Q: What does r2SCAN give for Hf2Zr3Cu [P4/mmm, tetragonal]?
A: The ρλ product along [001] is 19.61 10⁻¹⁶ Ω m².

Task: estimate the r2SCAN result for WAg5 [R32] (remark: doubtful: the cells may be in different spin or electronic states, so their differences needn't come from the stated change).
Answer: ρλ product along [001] 10.37 10⁻¹⁶ Ω m²

Task: estimate the r2SCAN result for Ta2W3Ge [R-3m, rhombohedral].
Answer: ρλ product along [001] 30.87 10⁻¹⁶ Ω m²